Calculated properties

## orthorhombic Ag1 In1 S1 Se1 (space group I2_12_12_1)
r²SCAN+rVV10 and r²SCAN results
strongest IR peak position: 308 1/cm
integrated IR intensity (strongest peak): 154 km/mol
sum of IR intensities: 855 km/mol
max. polar LO freq.: 331 1/cm

## triclinic Hf1 O40 Pd8 Se15 (space group P1)
r²SCAN+rVV10 results
incompressibility: 33 GPa

## orthorhombic Mg1 Si1 Sr1 (space group Pnma), at 600 K
r2SCAN meta-GGA results
single-grain lattice thermal conductivity κl (a axis, 100 nm grain): 1.4 W/(m·K)
κL ∥ b (within one 100 nm grain): 1.7 W/(m·K)
single-grain lattice thermal conductivity κl (c axis, 100 nm grain): 1.2 W/(m·K)

## hexagonal Ge2 Ni4 Zr3 (space group P-62m)
r2SCAN meta-GGA results
plasma energy ħω_p: 2.53 eV
rms electron group velocity at EF: 2.22 ×10⁵ m/s
product of resistivity and mean free path: 18.9 ×10⁻¹⁶ Ω m²
ωp,min: 1.60 eV
Drude plasma energy (maximum over directions): 3.74 eV
resistivity × MFP along the best axis: 8.95 ×10⁻¹⁶ Ω m²

## TaWAl (space group Fmm2)
DFT (PBEsol) results
cell volume per atom: 16 Å3/atom

## LaMg2Zn2 (space group I4/mmm), on the lattice of SrMg2Zn2
HSE06 hybrid DFT results
density of states within about 0.2 eV of the Fermi energy: 0.666 states/eV per atom

## orthorhombic Cd1 Li1 Nb1 O4 (space group Cmcm)
r2SCAN meta-GGA results
calculated bandgap: 4.0 eV

## rhombohedral indium(II) telluride (space group R3m), -1.5% biaxial strain in the (0001) plane
PET-MAD-S 1.6+D3(BJ) (machine-learned potential) results
lowest optical phonon frequency at Γ (imaginary shown as negative): 33.48 1/cm

## tetragonal Ir4 Sc1 Zn8 (space group I4/mmm)
r2SCAN meta-GGA results
N(EF): 0.35 per eV per atom

## C10H11BrClNO3 (space group P21)
r²SCAN+rVV10 shifted to the HSE06 gap results
direct optical absorption onset E_onset at 1 μm⁻¹: 4.81 eV
calculated optical absorption onset relative to Eg: 0.05 eV
direct optical absorption onset E_onset at 10 μm⁻¹: 4.81 eV
direct contribution to the absorption coefficient at 589 nm: 0.00 per μm
ideal solar cell efficiency for a 0.5 μm thick absorber with direct absorption only: 0.0 %

## monoclinic ordered CaSe0.25S0.75 (space group P2/c), at 300 K
r2SCAN meta-GGA results
median phonon mean free path for heat conduction: 54 nm
median heat-carrier speed: 3.1 km/s
median heat-carrier lifetime: 17 ps

## orthorhombic Ag2 Ge1 S3 (space group Cmc2_1)
r²SCAN0 results
ΔEf: -0.4 eV per atom
expt.: formation enthalpy -198 kJ/mol (298 K, EMF)

## rhombohedral K3 La3 Se8 U1 (space group R-3m)
r²SCAN+rVV10 shifted to the HSE06 gap results
long-wavelength refractive index: 2.11
electronic dielectric constant: 4.46
index of refraction at 589 nm: 2.20
long-wavelength birefringence: 0.157
birefringence at a wavelength of 589 nm: 0.193
direct optical absorption onset E_onset at 1 μm⁻¹: 2.74 eV

## tetragonal Ni2 Pt1 V1 (space group I-4m2)
r2SCAN meta-GGA results
net magnetization: 0.0 Bohr magnetons per atom

## amorphous indium tin oxide (Sn/(In+Sn) = 0.35)
r²SCAN with HSE06's shift results
remark: a learned potential made the glass
index of refraction at 633 nm: 2.109

## monoclinic indium gallium zinc oxide (space group P2/m), (Si_{Ga} + F_{i}) complex, an ordered alloy
HSE06 hybrid DFT results
remark: Si_Ga–F_i(+2) can rearrange into a lower defect; Si_Ga–F_i can rearrange into a lower defect; the host may rearrange around Si_Ga–F_i(+2)
(2+/1+) defect level above the top of the valence band: 0.13 eV
(2+/1+) defect level below the bottom of the conduction band: 2.85 eV

## rhombohedral Al1 Mn2 Ti4 (space group R-3m), double counting: fixed, bands: r2scan, kelvin: 600
r²SCAN+DMFT at 600 K with a fixed double counting, paramagnetic results
calculated paramagnetic-phase band gap from dynamical mean-field theory: 0.0 eV
DMFT long-time local moment along one axis in the paramagnetic state, maximum over sites: 1.29 μ_B
maximum root-mean-square z component of the instantaneous local moment in DMFT: 2.44 μ_B

## KBiMgBr6 (space group P312)
r²SCAN+rVV10 shifted to the HSE06 gap results
real part of the refractive index at 589 nm with the electric field perpendicular to c: 2.06
refractive index for 589 nm light polarised parallel to the c-axis: 1.99

## triclinic Cs2 Hg3 S8 Sn2 (space group P-1)
r²SCAN+rVV10 results
electron effective mass for density of states calculations: 0.34 m0
effective DOS Nc (T = 300 K): 5.1e+18 cm⁻³
energy separation to the next conduction band: 0.60 eV
effective mass of a hole (m*h): 1.6 m0
valence band DOS mass: 2.3 m0
hole effective density of states (Nv) at room temperature: 8.8e+19 cm⁻³

## MgWO4(010) on a ZnSb2O6(100) substrate
r²SCAN+rVV10 with HSE06 band edges results
valence band offset ΔEv (positive if lower in the substrate): 0.696 eV
conduction band offset ΔEc (positive if lower in the substrate): 2.70 eV

## hexagonal Cu1 Ge1 Se7 Tb3 (space group P6_3)
r2SCAN meta-GGA results
shear modulus μ: 27.4 GPa
Young's modulus (Y): 70.8 GPa
Poisson's ratio: 0.29
calculated density: 6.87 g/cm3
bulk modulus (K): 54.2 GPa
universal anisotropy index (5G_V/GR + KV/KR − 6): 1.2
expt.: density 6.985 g/cm³ (hexagonal, calculated from X-ray cell)

## ordered Hf0.5Zr0.5O2 (space group Pc), (Al_{Zr} + Ga_{Hf}) complex, an ordered alloy
HSE06 hybrid DFT results
remark: some electrons of Al_Zr–Ga_Hf(-4) may be the host's own; the host may rearrange around Al_Zr–Ga_Hf(-4)
metastable (3-/4-) defect level above the top of the valence band: 5.21 eV
metastable (3-/4-) defect level below the bottom of the conduction band: 0.38 eV

## ZnUO4 (space group Pbcn)
r2SCAN meta-GGA results
ΔEf: -2.7 eV per atom

## orthorhombic Cu1 O3 Y1 (space group Pnma), at 300 K
r2SCAN meta-GGA results
κL along a: 6.1 W/(m·K)
phonon thermal conductivity along b: 14 W/(m·K)
κL along c: 8.6 W/(m·K)